Computed values

Task: estimate the GGA-PBEsol result for LiAgBiAsO6 [R3, rhombohedral].
Answer: heat of formation -1.08 eV/atom

Task: estimate the r²SCAN result for TiSb(PO4)3 [R3c, rhombohedral].
Answer: ordinary refractive index 1.769 and refractive index for polarisation parallel to the c-axis 1.735

Task: estimate the r²SCAN result for the Cu 2p core level of infinite-layer SrCuO2 [P4/mmm] (reference: copper, in space group 225).
Answer: binding energy EB (EF = 0) 931.71 eV, core-level binding energy shift -0.99 eV, initial-state contribution to the core-level shift 0.20 eV and final-state contribution to the core-level shift -1.19 eV

Task: estimate the r²SCAN result for La8C3NCl4 [R-3m, rhombohedral].
Answer: CIELAB lightness L* 50, CIELAB a* 8, CIELAB yellow-blue coordinate b* -4 and colour coordinate C* (CIELAB) 9